MgCuAu2 (P4/mmm) by r2SCAN meta-GGA -> elastic constant C11 160 GPa, elastic constant C12 92.5 GPa, elastic constant C13 114 GPa, elastic constant C33 132 GPa, elastic constant C44 57.5 GPa, elastic constant C66 26.2 GPa
tetragonal spinel LiNbO4Zn, gap: own, wavelength: 589, thickness: 500 by r2SCAN meta-GGA -> calculated optical absorption edge minus bandgap 0.19 eV, calculated Kane energy EP of the lowest direct interband transition 1.02 eV, RI at 589 nm 2.10, birefringence at 589 nm 0.010
AsCLa3 (Pm-3m, #221) by HISS+SOC -> D(E) averaged from about 0.2 eV below to about 0.2 eV above EF 0.554 states/eV per atom
AgBi2O4 (P4/ncc, #130), 300 K by r2SCAN meta-GGA -> lattice thermal conductivity along the a axis within a single 100 nm grain 2.5 W/mK, κL along b in a single 100 nm grain 2.5 W/mK, c-axis lattice thermal conductivity of a single 100 nm grain 3.5 W/mK
CrS2 (Pa-3, #205) by r2SCAN+rVV10 -> average volume per atom 16 Å^3/atom
Pb2SnSrTe4 (R-3m, #166), temperature: 900, bands: hse06, carriers: holes, doping: 19 by perturbation theory (r2SCAN) -> clamped-ion permittivity ε∞ used for AMSET transport calculations 15.4
Ca5Pd6Sn6 (Im-3m, #229) by r2SCAN meta-GGA (remark: metallic, and in good metals electrons carry most of the heat) -> B/G ratio 1.95, longitudinal sound velocity 4.15 km s⁻¹, shear wave velocity 2.29 km s⁻¹, average elastic wave velocity vm 2.55 km s⁻¹, Debye temperature 268 K, theoretical minimum κL 0.60 W/mK
Cs2NpO12Ta3 (R-3m, #166) by r2SCAN meta-GGA -> energy separation between the two highest valence bands 0.00 eV
Cu4PdS4 (I-42m, #121) by r2SCAN meta-GGA -> ΔHf -0.2 eV atom⁻¹
CsK2NpO4 (C2/m) by r2SCAN+U -> absolute local spin moment on Np including SOC 1.63 μB, total spin moment (SOC included) 1.90 μB per formula unit
C15H14N4O5 (P-1, #2) by r2SCAN+rVV10 -> energy separation between the two highest valence bands 0.29 eV
AlGaSe3 (Cc, #9) by r2SCAN+rVV10 and r2SCAN -> Fröhlich α (holes) 1.17, binding energy of the hole polaron 38 meV, average longitudinal optical (LO) phonon energy 30 meV
Bi2Pt3Sn (Cmcm, #63) by r2SCAN meta-GGA -> Pt 5d PDOS at EF (states/eV/Pt atom) 0.30, Sn 5s PDOS at EF (states/eV/Sn atom) 0.13, Sn 5p PDOS at EF (states/eV/Sn atom) 0.30, Bi 6s PDOS at EF (states/eV/Bi atom) 0.056, Bi 6p PDOS at EF (states/eV/Bi atom) 0.42
O5Sc2Ti (Pnma, #62) by r2SCAN meta-GGA -> calculated Eg (direct) 2.89 eV
Ca2ThSi8O20 (I422), at 300 K by r2SCAN meta-GGA -> volumetric heat capacity at constant volume 1.97 MJ/(m³ K)
Nb2PtRh4Ru (I4/mmm, #139) by r2SCAN meta-GGA -> net magnetization 0.0 μB per atom
AgCuIn6Ni4 (P2/m, #10) by DFT (PBEsol) -> D(E) averaged from about 0.4 eV below to about 0.4 eV above EF 0.454 states/eV per atom
B19 IrMo by G0W0 from r2SCAN -> G0W0 quasiparticle lifetime of electrons 2 eV above the Fermi level 10.7 fs, inelastic mean free path (IMFP) of 2 eV electrons from G₀W₀ 4.2 nm, inelastic mean free path (IMFP) of 5 eV electrons from G₀W₀ 1.7 nm, hot-hole lifetime at 2 eV (G0W0) 7.3 fs, inelastic mean free path (IMFP) of 2 eV holes from G₀W₀ 2.7 nm
BBrClI (P21/m, #11), 1 GPa by HSE06+D3 -> lowest ω_opt(Γ) (< 0 if imaginary) 23.19 1/cm
TaZr electrode on amorphous HfSiO4 by r2SCAN with HSE06 band edges (remark: a learned potential made the glass; doubtful) -> hole Schottky barrier 4.79 eV
cubic CdO2, -3.6% biaxial strain parallel to (110) by r2SCAN meta-GGA (remark: without LO-TO splitting) -> highest optical phonon frequency at Γ 891 1/cm
AlHfTi4 (Cmmm, #65) by r2SCAN meta-GGA -> rigidity modulus 48.2 GPa, elastic modulus 125 GPa, Poisson's ratio σ 0.29, ρ 6.20 g/cc, bulk modulus 100 GPa, universal elastic anisotropy index 2.0
C2UZr (R-3m, #166), (10-14) face by r2SCAN meta-GGA (remark: on (10−14), N next to U, H to C) -> final-state energy for NH3 dissociation onto adjacent sites (r2SCAN) -1.26 eV
SrMoO4 (Cmcm) by r2SCAN meta-GGA -> me* 1.70 m0